- C2FeMnSc (space group #119): r2SCAN meta-GGA site moments (Sc) -0.04 μB, site moments (Mn) 1.81 μB, site moments (Fe) 0.90 μB, site moments (C) -0.11 μB
- C22H18CuLu2N2O18 (space group P-1): r2SCAN+rVV10 site moments (N) 0.05 μB, site moments (Cu) 0.67 μB
- BiK3Pu3S8 (space group #166): r2SCAN+rVV10 site moments (Pu) 4.51 μB
- BaMg2PdZn (space group #123): r2SCAN meta-GGA site moments (Ba) 0.09 μB, site moments (Pd) 0.04 μB